Calculated properties

Calculations on Pb2HgS3 (100) (space group C2/m, No. 12) (slab thickness = 6.0 Å) with r²SCAN+SOC yield a surface electron affinity of 4.6 eV.

Calculations on C12H8AgN2O4 (010) (space group P2_1/c, No. 14) (terminated by H (out of CH), with N, half a plane of C, O (out of CO), H, half a plane of C, C (out of CO), half a plane of C, C, C (out of CH) and H beneath, from the bulk band edges) with r²SCAN+rVV10 yield a surface electron affinity of 5.7 eV.

With r²SCAN, we obtain for In2Nb3F9 (110) (space group C2/m, No. 12) (InF-terminated, with F beneath, from the bulk band edges) a surface electron affinity of 2.9 eV.

With HSE, we obtain for a slab model of the (110) surface of Ga2NP (~9 Å thick, indexed on the ordered crystal's axes) an electron affinity of 3.5 eV.

Calculations on BaCuSeF (101) (space group P4/nmm, No. 129) (Ba-terminated, with CuF beneath, from the bulk band edges) with HSE yield a surface electron affinity of 0.1 eV.

With HSE, we obtain for ZrPtSn (111) (space group F-43m, No. 216) (Zr-terminated, with Pt beneath, from the bulk band edges) a surface electron affinity of 2.4 eV.

Calculations on a free-standing 2D crystal of InSiTe3 (biaxially strained in plane by -1.5%) with HSEsol yield an electron affinity of 4.2 eV.

Calculations on RbTiBr3 (011) (space group P-1, No. 2) (RbBr-terminated, with 2 Br beneath, from the bulk band edges) with HSE yield a surface electron affinity of 1.6 eV.

Calculations on corundum-type Mg4Nb2O9 (10-10) (Mg2O2-terminated, with O beneath, from the bulk band edges) with HSE yield a surface electron affinity of 1.7 eV.

With GGA-PBEsol, we obtain for the (11-20) surface of In3AlAs4 (space group P3m1) (8.4 Å film) a surface electron affinity of 3.9 eV.

Calculations on wurtsalt ZnZrN2 (11-20) (ZnZrN2-terminated, with ZnZrN2 beneath, from the bulk band edges) with HSE yield a surface electron affinity of 1.4 eV.

Calculations on the (110) surface of K3LiP2O7 (space group C2221) (ending in O over Li and O, from the bulk band edges) with HSE yield a surface electron affinity of 0.0 eV.

Calculations on Ga2SnTe (110) (space group I-42d, No. 122) (Ga2SnTe-terminated, with Ga2SnTe beneath, from the bulk band edges) with HSE yield a surface electron affinity of 4.0 eV.

With r²SCAN+D3(BJ), we obtain for Al6P5Sb (100) (space group C2, No. 5) (slab thickness = 5.9 Å) a surface electron affinity of 5.0 eV.

Calculations on the (100) surface of double perovskite Ba2YSbO6 (space group Fm-3m) (ending in YSbO4 over O, from the bulk band edges) with HSE yield a surface electron affinity of 0.5 eV.

With HSE, we obtain for the (110) surface of Zn2SnGeN4 (space group I-4) (ending in ZnGeN2 over N, from the bulk band edges) a surface electron affinity of 4.7 eV.

With r²SCAN+rVV10, we obtain for ordered Mg0.5Hg0.25Cd0.25Se (001) (space group I-42m, No. 121) (terminated by Cd (out of HgCd), with 2 Se beneath, from the bulk band edges) a surface electron affinity of 4.5 eV.

Calculations on a slab model of the (110) surface of CsSnS3 (roughly 7 angstroms thick) with WC yield an electron affinity of 3.1 eV.

With r²SCAN+U, we obtain for the (110) surface of NaMnGe2O6 (space group C2/c) (ending in O over MnO, from the bulk band edges) a surface electron affinity of 5.0 eV.

With r²SCAN, we obtain for Ca2Pd2Bi (100) (space group C2/c, No. 15) (slab thickness = 9.7 Å) a surface electron affinity of 2.6 eV.

Calculations on SrSbO2Cl (110) (space group P2_1/m, No. 11) (slab thickness = 10.5 Å) with HISS yield a surface electron affinity of 2.3 eV.

With HSE, we obtain for SrRh2F11 (110) (space group I4/mcm, No. 140) (terminated by F (out of Rh2F4), with RhF4 beneath, from the bulk band edges) a surface electron affinity of 7.6 eV.

With HSE, we obtain for delafossite AgFeO2 (01-15) (space group R-3m, No. 166) (terminated by half a plane of Ag, with O beneath, from the bulk band edges) a surface electron affinity of 3.1 eV.

Calculations on alpha-NaFeO2-type KCeS2 (10-11) (terminated by half a plane of K, with S beneath, from the bulk band edges) with r²SCAN+rVV10 yield a surface electron affinity of 2.0 eV.

With HSE, we obtain for the (010) surface of alpha-FeP4 (space group P21/c) (ending in 2 P over Fe, 2 P, 2 P, Fe, 2 P, 2 P and Fe, from the bulk band edges) a surface electron affinity of 3.6 eV.

With r²SCAN, we obtain for Rb2NiCl5 (100) (space group I4mm, No. 107) (slab thickness = 10.5 Å) a surface electron affinity of 6.1 eV.

Calculations on the (100) surface of LiZnPO4 (space group I-4) (11.8 Å film) with HSE yield a surface electron affinity of 3.2 eV.

With r²SCAN, we obtain for ilmenite-type ZnGeO3 (0001) (Zn-terminated, with 3 O beneath, from the bulk band edges) a surface electron affinity of 3.5 eV.

With r²SCAN+U, we obtain for Nd4Ni3O8 (101) (space group I4/mmm, No. 139) (NiO-terminated, with NiO and O beneath, from the bulk band edges) (remark: 4f levels left out) a surface electron affinity of 3.6 eV.

Calculations on SrRh2O4 (001) (space group Pmmn, No. 59) (terminated by half a plane of Rh, with Sr beneath, from the bulk band edges) with r²SCAN yield a surface electron affinity of 2.5 eV.

With HSE, we obtain for InSbSe3 (103) (space group Pnma, No. 62) (terminated by half a plane of Se, with Se, In, Sb, Se, Sb, InSe, half a plane of Se and Se beneath, from the bulk band edges) a surface electron affinity of 4.5 eV.

Calculations on K2InCl5·H2O (100) (space group Pnma, No. 62) (terminated by 2 H, with O, Cl and 2 Cl beneath, from the bulk band edges) with HSE yield a surface electron affinity of 2.8 eV.